DFT results

DFT-r2SCAN predicts that cubic Gd3In5O12 (Ia-3d, #230) has an average Bader volume of Gd of 14.5 Å³, an average Bader volume of In of 13.6 Å³ and an average Bader volume of O of 14.1 Å³. DFT-r2SCAN predicts that C14 Laves phase Li2Ca (P63/mmc, #194) has an average Bader volume of Li of 4.9 Å³ and an average Bader volume of Ca of 55.2 Å³.